Simulation summary

crystal  symmetry  functional  result
tetragonal Be2CuGaS4  No. 121  HSE12s  unit cell volume (16 atoms) 262.8 Å³
ReMnSi  P-62m  r²SCAN  unit cell volume (9 atoms) 122.5 Å³; volume per atom 13.61 Å³
hexagonal Hf3AuAl3Si2  No. 189  optB88-vdW  conventional cell volume (Z = 1) 154.6 Å³
rhombohedral Ba3Gd4O9  No. 146  GGA-PBE  unit-cell volume (hexagonal axes) 864.0 Å³; number of atoms in the cell 48; volume per atom 18.00 Å³
monoclinic Mg2Hg2Se2TeS  No. 6  r²SCAN  unit cell volume 227.7 Å³; number of atoms in the cell 8; volume per atom 28.46 Å³
trigonal In4Al2PAs5  No. 156  PET-OMAD-S (machine-learned potential)  cell volume V 310.9 Å³; number of formula units Z 1; volume per atom 25.90 Å³
monoclinic MgZn3O4  No. 9  rigid-ion Morse (force field)  unit cell volume 375.5 Å³; number of atoms in the cell 32
orthorhombic Co6HfZrTiSi6  No. 42  GGA-PBEsol  unit cell volume 772.3 Å³; number of atoms in the cell 60
rhombohedral Zn7S4Se3  No. 160  GGA-PBEsol  cell volume V (hexagonal axes, Z = 3) 863.5 Å³; volume per atom 20.56 Å³
SrMn9Ge2  I41/amd  GGA-PBE  volume of the unit cell 655.7 Å³; number of formula units Z 4
orthorhombic hafnium monosilicide  No. 65  r²SCAN  unit cell volume 69.89 Å³; number of formula units Z 2
Rb2PbCl2F2  Pnma  r2SCAN+rVV10  unit-cell volume (Z = 4) 740.6 Å³; volume per atom 26.45 Å³
alpha-ScHO2  -  rev-vdW-DF2  unit cell volume 158.2 Å³; number of formula units Z 4
monoclinic Pb2SrCaTe4  No. 10  r²SCAN  unit cell volume (8 atoms) 282.5 Å³
cubic Ba2ZrSnO6  No. 225  GGA-PBEsol  unit-cell volume 575.7 Å³; number of atoms in the cell 40
TiWCo5Pt  Pmm2  HSE  unit-cell volume (8 atoms) 93.72 Å³
CoPdNiSi6  Imm2  MACE-MPA-0 (machine-learned potential)  unit-cell volume 254.5 Å³; number of formula units Z 2
orthorhombic Ce2BiCuS5  No. 62  r²SCAN  cell volume V 808.2 Å³; number of formula units Z 4
hexagonal LuCl2F  No. 194  r2SCAN+rVV10  unit-cell volume (Z = 2) 163.0 Å³
tetragonal Sr2Rh  No. 140  r²SCAN  cell volume (12 atoms) 371.5 Å³; volume per atom 30.96 Å³
Ta3C2  R-3m  r²SCAN  unit cell volume (hexagonal axes, 15 atoms) 190.8 Å³
hexagonal CeNiCd  No. 189  GGA-PBEsol  cell volume (Z = 3) 177.4 Å³
hexagonal Hf2InB2  No. 187  r²SCAN  unit cell volume 73.70 Å³; number of formula units Z 1
orthorhombic indium antimonate  No. 65  r2SCAN+rVV10  unit-cell volume 146.5 Å³; number of atoms in the cell 12
tetragonal LaAg2GeSb  No. 129  r²SCAN  unit cell volume (10 atoms) 233.1 Å³
Ba3Lu2O7  I4/mmm  r2SCAN+SOC  unit cell volume (24 atoms) 399.1 Å³
Cd3CTe  Pmmm  GGA-PBE  cell volume V 118.6 Å³; number of atoms in the cell 5
cubic Si5C3  No. 215  r²SCAN  cell volume V 100.1 Å³; number of formula units Z 1; volume per atom 12.52 Å³
trigonal PbPtSe  No. 152  GGA-PBEsol  volume of the conventional unit cell 204.9 Å³; number of atoms in the cell 9
rhombohedral Mg3Cd4Se7  No. 160  PET-MAD-S 1.6 (machine-learned potential)  unit cell volume (hexagonal axes, 42 atoms) 1166 Å³; volume per atom 27.77 Å³
NaV2O4  C2/c  vdW-DF2  cell volume V 346.6 Å³; number of formula units Z 4
CsNa2Bi  Fm-3m  r2SCAN0  cell volume 539.8 Å³; number of formula units Z 4